{"compound": "MnAgSe₂", "space_group": "P3m1, #156", "method": "r2SCAN + SOC", "orbital moment μL of Ag for spins parallel to the c axis [μ_B]": 0.004, "Ag orbital magnetic moment (spin quantization axis along a) [μ_B]": 0.003}
{"compound": "NbCrF₆", "space_group": "P1̄, #2", "method": "r2SCAN + SOC", "mL(Cr) with the spin axis along [−0.95 1 −0.35] [μ_B]": -0.034, "mL(Nb) with the spin axis along [−0.95 1 −0.35] [μ_B]": -0.053, "mL(Cr) with the spin axis along [0.55 0.48 1] [μ_B]": -0.014, "mL(Nb) with the spin axis along [0.55 0.48 1] [μ_B]": -0.050}
{"compound": "RhFeTi₂", "space_group": "P4/mmm, #123", "method": "r2SCAN + SOC", "orbital moment μL of Ti for spins parallel to the c axis [μ_B]": -0.008, "orbital moment μL of Rh for spins parallel to the c axis [μ_B]": 0.005}
{"compound": "La5CoIn", "space_group": "P4/mmm", "method": "r2SCAN + SOC", "orbital moment μL of Co for spins parallel to the c axis [μ_B]": 0.050, "Co orbital magnetic moment (spin quantization axis along a) [μ_B]": 0.050}
{"compound": "ScMnSe₃", "space_group": "R3̄, #148", "method": "r2SCAN + SOC", "orbital moment μL of Sc for spins parallel to the c axis [μ_B]": -0.002, "Sc orbital magnetic moment (spin quantization axis along a) [μ_B]": -0.002}
{"compound": "VKP₂S₇", "space_group": "C2, #5", "method": "r2SCAN + SOC", "μ_orb of V (spins ∥ b) [μ_B]": -0.028}
{"compound": "Co₂MgY₂", "space_group": "Cmmm, #65", "method": "r2SCAN + SOC", "Co orbital magnetic moment (spin quantization axis along a) [μ_B]": 0.062, "orbital moment μL of Co for spins parallel to the c axis [μ_B]": 0.059}
{"compound": "MnFe2Ni", "space_group": "I4/mmm", "method": "r2SCAN + SOC", "orbital moment μL of Ni for spins parallel to the c axis [μ_B]": 0.023, "Ni orbital magnetic moment (spin quantization axis along a) [μ_B]": 0.032}
{"compound": "Zn₄Rh₅Ni", "space_group": "P4/mmm, #123", "method": "r2SCAN + SOC", "orbital moment μL of Ni for spins parallel to the c axis [μ_B]": 0.077, "Ni orbital magnetic moment (spin quantization axis along a) [μ_B]": 0.083}
{"compound": "Co₂ScAs₂", "space_group": "P4/nmm, #129", "method": "r2SCAN + SOC", "orbital moment μL of Sc for spins parallel to the c axis [μ_B]": -0.002}
{"compound": "Co₂Fe₇Zr₃", "space_group": "R3̄m, #166", "method": "r2SCAN + SOC", "orbital moment μL of Co for spins parallel to the c axis [μ_B]": 0.097, "Co orbital magnetic moment (spin quantization axis along a) [μ_B]": 0.087}
{"compound": "CrAlO₃", "space_group": "R3̄, #148", "method": "r2SCAN + SOC", "orbital moment μL of Cr for spins parallel to the c axis [μ_B]": -0.024, "Cr orbital magnetic moment (spin quantization axis along a) [μ_B]": -0.023}
{"compound": "Fe3Co4Al", "space_group": "P4/mmm", "method": "r2SCAN + SOC", "orbital moment μL of Co for spins parallel to the c axis [μ_B]": 0.050, "Co orbital magnetic moment (spin quantization axis along a) [μ_B]": 0.050}
{"compound": "Mg3MnPd4", "space_group": "P4/mmm", "method": "r2SCAN + SOC", "Pd orbital magnetic moment (spin quantization axis along a) [μ_B]": 0.007, "μ_orb of Pd (spins ∥ b) [μ_B]": 0.007}
{"compound": "antiperovskite manganese nickel nitride", "method": "r2SCAN + SOC", "orbital moment μL of Ni for spins parallel to the c axis [μ_B]": 0.038, "Ni orbital magnetic moment (spin quantization axis along a) [μ_B]": 0.032}
{"compound": "V2Rh3Pd", "space_group": "Cmmm", "method": "r2SCAN + SOC", "orbital moment μL of V for spins parallel to the c axis [μ_B]": -0.002, "orbital moment μL of Pd for spins parallel to the c axis [μ_B]": 0.010, "V orbital magnetic moment (spin quantization axis along a) [μ_B]": -0.005, "Pd orbital magnetic moment (spin quantization axis along a) [μ_B]": 0.007}
{"compound": "Na5CrBr8", "space_group": "Cmmm", "method": "r2SCAN + SOC", "μ_orb of Cr (spins ∥ b) [μ_B]": 0.016, "orbital moment μL of Cr for spins parallel to the c axis [μ_B]": 0.012}
{"compound": "Ti3PoCl7", "space_group": "P3m1", "method": "r2SCAN + SOC", "orbital moment μL of Ti for spins parallel to the c axis [μ_B]": -0.005, "orbital moment μL of Po for spins parallel to the c axis [μ_B]": 0.012, "Ti orbital magnetic moment (spin quantization axis along a) [μ_B]": -0.032, "Po orbital magnetic moment (spin quantization axis along a) [μ_B]": 0.010}
{"compound": "Pt₂Rh₂NiCo₄", "space_group": "C2/m, #12", "method": "r2SCAN + SOC", "μ_orb of Ni (spins ∥ b) [μ_B]": 0.038}
{"compound": "VNi14Sb", "space_group": "P4/mmm", "method": "r2SCAN + SOC", "orbital moment μL of V for spins parallel to the c axis [μ_B]": -0.016, "V orbital magnetic moment (spin quantization axis along a) [μ_B]": -0.008}
{"compound": "V6FePd", "space_group": "Pm-3", "method": "r2SCAN + SOC", "Fe orbital magnetic moment (spin quantization axis along a) [μ_B]": 0.031}